Calculated properties

r²SCAN+rVV10 run on PuCl5 in C2/c (remark: the magnetic order is undecided) finished: total magnetic moment = 3.0 μB per formula unit
r2SCAN run on AlNi6Ti in #225 (remark: the magnetic order is undecided) finished: total magnetic moment per formula unit = 0.68 μB
HSE06 run on C18H19F2FeN6O3S2 in #9 (remark: another spin order may be lower) finished: net moment per formula unit = 5.00 μB
r²SCAN+U run on Cr2FeFrO8 in #147 finished: total magnetic moment = 0.00 μB per formula unit
r²SCAN+rVV10 run on ZrTl4O4 in #12 finished: net magnetic moment = 0.00 μB per formula unit
r²SCAN+rVV10 run on W2Te3Se in #187 finished: magnetic moment = 0.00 μB per formula unit
PBE+U run on CoSrKO3 in #64 finished: total magnetic moment = 0.00 μB per formula unit
r2SCAN run on VTaTi2C4 in #119 finished: magnetic moment per formula unit = 0.00 μB
HSE06 run on TaLaRa2O6 in #12 finished: total spin moment = 0.00 μB/formula unit
r2SCAN run on Ni6WTi in #123 finished: total spin moment per formula unit = 0.00 μB
r²SCAN+D4 run on Si3H4N2Cl6 in #1 finished: total spin moment = 0.00 μB/formula unit
HSE06 run on GaZn2O2N in #186 finished: net moment = 0.00 μB/formula unit
HSE06 run on TiIn8CaNa10S20 in #10 finished: net magnetisation per formula unit = 0.00 μB
r²SCAN+rVV10 run on In2SbTe in #123 finished: magnetic moment = 0.00 μB per formula unit
r²SCANh run on Cd16Bi7YSb8O48 in #146 finished: total magnetic moment = 0.00 μB/formula unit
vdW-DF-cx run on mitrofanovite Pt3Te4 in R-3m finished: magnetic moment per formula unit = 0.00 μB
MS0 run on Cu3Fe3Sb2As in #174 (remark: not the ground state) finished: magnetic moment = 8.63 μB per formula unit
r²SCAN+rVV10 run on Y4Te7 in #111 finished: total spin moment = 0.00 μB per formula unit
rev-vdW-DF2 run on NbOI2 (niobium oxydiiodide) in #5 finished: magnetic moment = 0.00 μB/formula unit
r²SCAN+rVV10 run on SnCu3O5 in #4 finished: net magnetic moment = 0.00 μB/formula unit
HSE06 run on K2TiO4 in #20 finished: net magnetic moment = 0.00 μB/formula unit
LDA run on Ir3Ti2Li3B in #160 finished: net magnetic moment = 0.00 μB per formula unit
PBE run on VRe3 in Pm-3n finished: net magnetic moment = 0.00 μB/formula unit
BEEF-vdW run on KRb2CsF4 in #123 finished: net moment per formula unit = 0.00 μB